Ca$_4$Sb$_2$Te in I-42d; r2SCAN and r2SCAN+rVV10; highest polar longitudinal optical phonon frequency 216 cm⁻¹
hexagonal K3Bi in P63/mmc; r2SCAN and r2SCAN+rVV10; highest polar longitudinal optical phonon frequency 133 cm⁻¹
sulfur in P3$_2$21; r2SCAN and r2SCAN+rVV10; highest polar longitudinal optical phonon frequency 501 cm⁻¹
LiCu$_2$O$_2$ in Pnma; r2SCAN and HSE06; highest polar longitudinal optical phonon frequency 654 cm⁻¹
Ba$_3$In$_2$O$_6$ in I4/mmm; r²SCAN; highest polar longitudinal optical phonon frequency 619 cm⁻¹
CsSi(P$_2$O$_7$)F in P2$_1$; r²SCAN; highest polar longitudinal optical phonon frequency 1289 cm⁻¹
NaHoSe2 in R-3m; r2SCAN and r2SCAN+rVV10; highest polar longitudinal optical phonon frequency 227 cm⁻¹
MgBeO$_2$ in Pna2$_1$; r²SCAN; highest polar longitudinal optical phonon frequency 957 cm⁻¹
Ca$_4$BiAsO in I4mm; r²SCAN; highest polar longitudinal optical phonon frequency 405 cm⁻¹
In2SeS2 in I41md; r2SCAN and r2SCAN+rVV10; highest polar longitudinal optical phonon frequency 332 cm⁻¹
CuMg$_2$(PO$_4$)$_2$ in P-1; r2SCAN and HSE06; highest polar longitudinal optical phonon frequency 1203 cm⁻¹
Ba$_9$Sc$_2$Si$_6$O$_{24}$ in R-3; r²SCAN; highest polar longitudinal optical phonon frequency 1061 cm⁻¹
kotoite-type manganese orthoborate; PBEsol+U; highest polar longitudinal optical phonon frequency 1359 cm⁻¹
ZnSe2O5 in Pbcn; r²SCAN; highest polar longitudinal optical phonon frequency 895 cm⁻¹
La$_2$ZnSe$_4$ in Fd-3m; r2SCAN and r2SCAN+rVV10; highest polar longitudinal optical phonon frequency 215 cm⁻¹
Sr$_2$CaSe$_3$ in P-3m1; r2SCAN and r2SCAN+rVV10; highest polar longitudinal optical phonon frequency 250 cm⁻¹